DFT results

At the DFT-r2SCAN level, KLiMoO<sub>4</sub> [Cc] shows an electron self-trapping energy of 0.98 eV, a depth of the self-trapped electron's level of 2.23 eV and a depth of the level of an electron self-trapped on Mo of 2.23 eV.